First-principles data

formula	space group	case	theory	r2SCAN harmonic phonon heat capacity at 298 K [J/(mol K)]
zinc thioaluminate (ZnAl₂S₄)	No. 82	-	r²SCAN, harmonic, at constant volume	148.4
GeIr₂Se₂S	No. 7	-	r²SCAN+rVV10, harmonic, at constant volume	135.6
NbBS	No. 164	-	r²SCAN+rVV10, harmonic, at constant volume	56.4
NaBTeO5	C2	-	r²SCAN, harmonic, at constant volume	132.8
Li₄ZnPF₃	No. 63	-	r²SCAN, harmonic, at constant volume	188.1
TaOsSb	No. 216	element: Sb	r²SCAN, harmonic, at constant volume	71.1
Y₃Cu₃Sb₄	No. 220	element: Sb	r²SCAN, harmonic, at constant volume	240
CsVN2	Fd-3m	-	r²SCAN+rVV10, harmonic, at constant volume	78.0
CsOH·2H₂O	No. 107	-	r²SCAN+rVV10, harmonic, at constant volume	117.0
Zn₂(Se₂O₄)(SeO₃)	No. 1	-	r²SCAN+rVV10, harmonic, at constant volume	233
RbKPtP₂	No. 63	element: Rb	r²SCAN+rVV10, harmonic, at constant volume	116.5
Li₄MoO₅	No. 2	-	r²SCAN, harmonic, at constant volume	185
RbAgSe₄	No. 19	-	r²SCAN+rVV10, harmonic, at constant volume	144.6
Ba3MgS3Cl2	P63/mcm	-	r²SCAN+rVV10, harmonic, at constant volume	213.3
holmium scandate (HoScO₃)	No. 62	-	r²SCAN, harmonic, at constant volume	98.0
Ba₂ScSbO₆	No. 225	element: Sb	r²SCAN, harmonic, at constant volume	202
HgAu2Se2	C2/m	-	r²SCAN+rVV10, harmonic, at constant volume	120.0
half-Heusler TiIrSb	F-43m	element: Sb	r²SCAN, harmonic, at constant volume	69.6
YbPtGe	Pnma	-	r²SCAN, harmonic, at constant volume	72.6
CsCuWSe₄	No. 82	element: Cs	r²SCAN+rVV10, harmonic, at constant volume	165.9
LiPb₂O₂Cl	No. 8	-	r²SCAN+rVV10, harmonic, at constant volume	130.2
K₃Pd₄Au₁₁	No. 191	at: L	r²SCAN, harmonic, at constant volume	437
CsCl-type LiPd	-	-	r²SCAN, harmonic, at constant volume	43.2